With r2SCAN+rVV10, we obtain for Cu3SF (P1) a cell volume of 1073 Å³ and a number of atoms in the cell of 80.
Calculations on FeI2 (P-3m1) with rVV10 yield a cell volume V (Z = 1) of 94.53 Å³.
Calculations on KO7V3 (#12) with r2SCAN+U yield a unit-cell volume (Z = 4) of 571.1 Å³.
Calculations on AgLa2Pb (#225) with HSE06 yield a cell volume V of 485.2 Å³ and a number of formula units Z of 4.
With r²SCAN, we obtain for ThFe2Si2 (I4/mmm) a volume of the unit cell of 155.6 Å³ and a number of formula units Z of 2.
Calculations on Fe2KS2 (#139) with PET-OMat-S (machine-learned potential) yield a volume of the unit cell (Z = 2) of 171.1 Å³ and a volume per atom of 17.11 Å³.
With r²SCAN, we obtain for BaLaOs2N4 (I4/mmm) a unit cell volume of 243.4 Å³, a number of atoms in the cell of 16 and a volume per atom of 15.21 Å³.
Calculations on MoPd3 (#25) with r²SCAN yield a conventional cell volume (4 atoms) of 59.60 Å³.
Calculations on Ti2VW3 (#123) with PBEsol yield a unit-cell volume of 90.34 Å³ and a number of atoms in the cell of 6.
With r²SCAN, we obtain for O8RbS2Sn (#147) a volume of the conventional unit cell of 185.3 Å³ and a number of formula units Z of 1.
Calculations on Rh2Co2Hg2AlGa (P-4m2) with MACE-MPA-0 (machine-learned potential) yield a volume of the unit cell of 120.1 Å³ and a number of atoms in the cell of 8.
With r²SCAN, we obtain for Fr2O9Si4 (#12) a volume of the conventional unit cell of 1077 Å³ and a number of atoms in the cell of 60.
With PBE, we obtain for Cu2O4SiZn (#164) a unit-cell volume (Z = 1) of 89.05 Å³ and a volume per atom of 11.13 Å³.
With HSE06+D3, we obtain for chalcopyrite As2SiZn a unit cell volume of 332.8 Å³ and a number of atoms in the cell of 16.
Calculations on In4N3P (#8) with PBEsol yield a conventional cell volume of 282.9 Å³, a number of formula units Z of 2 and a volume per atom of 17.68 Å³.
Calculations on CsAuTe (Pmma) with HSE06 yield a unit cell volume (Z = 2) of 255.0 Å³.